[DFT (r2SCAN)] HfLu3N4 [Pm-3m]: unit cell volume (8 atoms) = 101.5 Å³
[SevenNet-l3i5 (machine-learned potential)] Ni7Pt [P-6m2]: unit cell volume (8 atoms) = 91.73 Å³, volume per atom = 11.47 Å³
[hybrid DFT (HSE06)] YCaPTe [R3m]: volume of the unit cell (hexagonal axes, 12 atoms) = 327.0 Å³
[DFT (r2SCAN)] AlB2-type MgB2 [P6/mmm]: unit cell volume = 28.53 Å³, number of formula units Z = 1
[DFT (r2SCAN)] Sc6Ir5Pd [Cmmm]: volume of the unit cell = 402.2 Å³, number of atoms in the cell = 24
[SevenNet-0 (machine-learned potential)] Eu2OSe [R-3m]: conventional cell volume (hexagonal axes) = 267.8 Å³, number of formula units Z = 3, volume per atom = 22.32 Å³
[r2SCAN+rVV10] Nb2Te2Se [C2/m]: cell volume = 460.6 Å³, number of atoms in the cell = 20
[MS0] Ag2Sc4BiAsSe4 [C222]: conventional cell volume = 703.3 Å³, number of formula units Z = 2
[hybrid DFT (HSE06)] Al3Fe3Si [R-3m]: unit cell volume (hexagonal axes) = 256.0 Å³, number of formula units Z = 3
[PET-OMat-S (machine-learned potential)] SrSi6N8 [Imm2]: unit cell volume (30 atoms) = 360.3 Å³
[DFT (r2SCAN)] ZrSnSe4 [P2/m]: cell volume = 165.7 Å³, number of atoms in the cell = 6, volume per atom = 27.62 Å³
[DFT (PBEsol)] Cu4Ra2AsP3 [Amm2]: unit-cell volume = 396.7 Å³, number of formula units Z = 2
[DFT (r2SCAN)] ZnInNO [Pmc21]: conventional cell volume (Z = 2) = 109.4 Å³, volume per atom = 13.67 Å³
[r2SCAN+rVV10] ThNd9 [P4/m]: cell volume (Z = 1) = 344.8 Å³
[MS-B86bl] Ga2InAsSb2 [I-4m2]: cell volume V (12 atoms) = 350.3 Å³
[PET-OMat-S (machine-learned potential)] B5P3NSb [R3m]: cell volume (hexagonal axes) = 357.4 Å³, number of formula units Z = 3
[DFT (LDA)] BaSrTl4Te4 [P2/m]: cell volume V (10 atoms) = 348.3 Å³, volume per atom = 34.83 Å³
[DFT (PBE)] B3BiAsSb [P3m1]: cell volume V (Z = 1) = 106.3 Å³, volume per atom = 17.71 Å³
[WC] AlNaAsH [P6_3mc]: volume of the unit cell = 148.2 Å³, number of atoms in the cell = 8
[DFT (PBEsol)] ordered In0.8Ga0.2As0.2Sb0.8 [R-3m]: unit-cell volume (hexagonal axes) = 768.6 Å³, number of atoms in the cell = 30
[PET-MAD-S 1.6 (machine-learned potential)] SnNa4O4 [P-1]: cell volume V (Z = 2) = 266.8 Å³
[r2SCAN+rVV10] NaRb2I3 [Immm]: cell volume V (12 atoms) = 519.1 Å³
[DFT (PBEsol)] TaRbOCl4 [P4]: unit cell volume (7 atoms) = 185.4 Å³, volume per atom = 26.48 Å³
[DFT (PBEsol)] BiIn4Au5 [P3m1]: unit-cell volume (10 atoms) = 228.3 Å³